[PET-MAD-S 1.6 (machine-learned potential)] ZrRhSb (F-43m), +0.5% biaxial strain in the (110) plane: volume = 20.9 Å³/atom
[r2SCAN+rVV10] LaY4As5 (C2/m): volume = 25.4 Å³/atom
[PET-MAD-S 1.6+D3(BJ) (machine-learned potential)] ordered Mg0.25Cd0.75At2 (I-42m, No. 121): volume = 42.6 Å³/atom
[rMS-RPBEl] In2TlAl2Sb5 (Imm2): volume = 33.7 Å³/atom
[PBE+D3] D022 niobium trialuminide: volume = 15.4 Å³/atom
[rSCAN] Hg1 S2 Se2 Zn3 (Pmm2, No. 25): volume = 22.6 Å³/atom
[r2SCAN+rVV10] Ba1 Se4 Tl1 V1 (P2_1/m, No. 11): volume = 30.0 Å³/atom
[DFT-r2SCAN] Au2 Ca4 Pt1 (R-3m, No. 166): volume = 25.8 Å³/atom
[r2SCAN+rVV10] O5 Si2 Sn1 (I4_1/amd, No. 141): volume = 12.5 Å³/atom
[DFT-PBEsol] Ta2V3Co (R-3m): volume = 14.0 Å³/atom
[TM] CaZnOSe (P63mc): volume = 18.6 Å³/atom
[DFT-PBEsol] Cr1 Mo1 Ta4 Ti4 (P-1, No. 2): volume = 16.2 Å³/atom
[DFT-r2SCAN] beryllium diphosphide (P4_12_12, No. 92): volume = 16.4 Å³/atom
[DFT-HSE06] Fe1 Mn1 Ni10 (C2/m, No. 12): volume = 11.4 Å³/atom
[r2SCAN+rVV10] Ir2 Te5 (P1, No. 1): volume = 24.2 Å³/atom
[DFT-r2SCAN] Pd1 Ta7 (Pm-3, No. 200): volume = 17.9 Å³/atom